DFT results

r2SCAN+rVV10 predicts that InSn4Te5 (Immm) has an energy above the convex hull of 17 meV per atom, an E_coh of 3.20 eV atom⁻¹, a density of states at the Fermi level of 0.25 per eV per atom, a band-structure Sommerfeld coefficient γ_band of 5.9 mJ/(mol K²), a volumetric mass density of 6.52 g cm⁻³ and a ΔH_f (incl. SOC) of -0.286 eV atom⁻¹.

DFT-r2SCAN predicts that RuCuZn2 (P4/mmm) has an energy above the convex hull of 0.0 meV per atom, an E_coh of 3.42 eV atom⁻¹, a density of states at the Fermi level of 0.36 per eV per atom, a band-structure Sommerfeld coefficient γ_band of 3.40 mJ/(mol K²) and a volumetric mass density of 9.51 g cm⁻³.

PBEsol+DMFT predicts that Nb2Mn3Ge (R-3m) has a linear specific heat coefficient γ of 82.44 mJ/(mol K²).

DFT-r2SCAN predicts that MnRhSi (Ima2) has an energy above the convex hull of 0.0 meV per atom, an E_coh of 5.17 eV atom⁻¹, a density of states at the Fermi level of 0.29 per eV per atom, a band-structure Sommerfeld coefficient γ_band of 2.07 mJ/(mol K²) and a volumetric mass density of 7.49 g cm⁻³.